Simulation summary

Rb3Cu2Cl7 in Ccce, (110) surface, ending in Cl (out of RbCl2) over RbCl (out of RbCl2) and Cl by r²SCAN+rVV10 => μ_loc (topmost Cu atoms) 0.51 Bohr magnetons
CaLa5In3(10-10) in P-62m, top layer La2In, then CaLaIn by DFT-r2SCAN => μ_loc (topmost La atoms) 0.30 Bohr magnetons
SmCrB4(0 1 0) in Pbam, top layer 2 B, then Sm by DFT-r2SCAN (remark: 4f moments left out) => μ_loc (topmost Cr atoms) 1.52 Bohr magnetons
NiPtF6(0001) in R-3, top layer half a plane of Ni, then 3 F by r²SCAN+U => μ_loc (topmost Ni atoms) 1.73 Bohr magnetons
Ge2MoO6(1 1 -1) in C2/c, top layer O, then Ge by r²SCAN+U => μ_loc (topmost Mo atoms) 0.41 Bohr magnetons
Mg2ScCr3S8 in R-3m, (0001) surface, ending in half a plane of Sc over Mg by DFT-r2SCAN => μ_loc (topmost Cr atoms) 2.77 Bohr magnetons
Sr2RhO4(1 0 1) in I4_1/acd, top layer O, then SrO and Rh by DFT-r2SCAN => μ_loc (topmost Rh atoms) 0.65 Bohr magnetons
CoV2Se4(0 0 1) in C2/m, top layer Se, then half a plane of Co and V by DFT-r2SCAN => μ_loc (topmost Co atoms) 2.20 Bohr magnetons, μ_loc (topmost V atoms) 1.61 Bohr magnetons
MnGaSn(1 0 1) in I4/mmm, top layer half a plane of Mn, then Sn by DFT-r2SCAN => μ_loc (topmost Mn atoms) 4.04 Bohr magnetons
CuMn2O4 in I41/amd, (101) surface, ending in half a plane of Mn over Cu by DFT-r2SCAN => μ_loc (topmost Mn atoms) 3.75 Bohr magnetons
CsBa2Cr2F11(1 0 3) in I4/mmm, top layer half a plane of F, then 2 F by r²SCAN+U => μ_loc (topmost Cr atoms) 2.31 Bohr magnetons